| Formula | Symmetry | Case | Theory | Remark | Result |
|---|---|---|---|---|---|
| LiFe₂P₃O₁₀ | P2₁/m, monoclinic | - | r²SCAN+U | - | total magnetic moment per atom 0.00 Bohr magnetons per atom |
| KTlZnCl₆ | P312, trigonal | - | r²SCAN+rVV10 | - | convex hull distance ΔE_hull 14 meV atom⁻¹; cohesive energy (E_coh) 2.84 eV atom⁻¹; mass per unit volume 3.48 g/cm3; spin-orbit-corrected formation energy per atom -1.400 eV atom⁻¹ |
| V₅Ru₃B₁₂ | P6̄m2, hexagonal | - | r2SCAN | - | average volume per atom 8.7 Å³/atom |
| BaMnAl₃ | Pm3̄m, cubic | - | PBEsol | - | incompressibility 73 GPa |
| LaAu2Al2 | P4/nmm | - | r2SCAN | - | density of states at the Fermi energy 0.54 per eV per atom |
| GeSi7 | P3m1 | -1% biaxial strain in the (10-10) plane | r²SCANh | - | calculated minimum vertical band gap 1.561 eV |
| CuC₄N₁₀H₁₀Cl₂ | P1̄, triclinic | - | r²SCAN+rVV10 | - | shear modulus 12.1 GPa; Young's modulus (Y) 30.3 GPa; transverse contraction ratio 0.25; mass per unit volume 2.07 g/cm3; bulk modulus under hydrostatic loading 19.5 GPa; universal anisotropy index A^U 2.1 |
| PdGeSeS2 | C2/m | holes | r²SCAN + SOC | The undoped crystal's own electrons and holes change the coefficient by 10 μV/K or more up to 10¹⁸ per cm³ at 900 K, and the second set's often at heavier doping and lower temperature too. Those values hang on the gap, and on giving electrons and holes the same relaxation time. r2SCAN usually makes a gap too narrow | thermoelectric power at 600 K and a carrier density of 1e+18 cm⁻³ 627 μV/K; thermoelectric power at 600 K and a carrier density of 1e+19 cm⁻³ 430 μV/K; thermoelectric power at 600 K and a carrier density of 1e+20 cm⁻³ 241 μV/K; thermoelectric power at 600 K and a carrier density of 1e+21 cm⁻³ 109 μV/K |
| O3-type NaFeO₂ | - | at 600 K | r²SCAN+U | - | a-axis lattice thermal conductivity of a single 100 nm grain 5.3 W m-1 K-1; b-axis lattice thermal conductivity of a single 100 nm grain 5.3 W m-1 K-1; phonon thermal conductivity in the c direction inside one 100 nm grain 2.6 W m-1 K-1 |
| RhIr₆Pt | P4/mmm, tetragonal | - | r2SCAN | - | heat of formation 0.04 eV atom⁻¹ |
| glassy Si₁₉.₂La₁₁.₂Al₅.₈O₆₃.₈ | - | - | r2SCAN | a learned potential made the glass | dielectric constant κ (static) 10.715 |
| PrSc3(BO3)4 | C2/c | (10-2) surface, ending in half a plane of B4O12 over PrSc3, from the bulk band edges | HSE06 | 4f levels left out | surface ionization potential (IP) 8.67 eV |